At the r2SCAN with HSE06 band edges level, Se on Sb's site in Pa3Rh3Sb4 in I-43d (remark: further charges may be stable) shows a charge-state transition level (1+/0) referenced to the VBM of 0.89 eV and a donor ionization energy (1+/0) of 0.02 eV.